Computed values

| compound | symmetry | method | volume-normalized absorption cross section of a small nanosphere in water (400–700 nm) [μm²/μm³] | volume-normalized absorption cross section of a small nanosphere in water (700–1350 nm) [μm²/μm³] |
|---|---|---|---|---|
| Mg4Rh | Pbam | r²SCAN | 20 | 5.0 |
| NbRuPdPt | Pmmm | r²SCAN | 7.7 | 2.4 |
| Sr2RhCuZn6 | Fm-3m | r²SCAN | 15 | 7.1 |
| Ca2Ni4SbAs3 | P-4m2 | r²SCAN | 24 | 7.5 |
| Sr8P5Te | I-4 | r2SCAN+rVV10 | 3.8 | 3.3 |
| La3Pd7Si4 | C2/m | r²SCAN | 16 | 6.2 |
| Y2Zn4Ga3Al | P-4m2 | r²SCAN | 12 | 4.5 |
| Mg3PdPt | Cmcm | r²SCAN | 27 | 2.7 |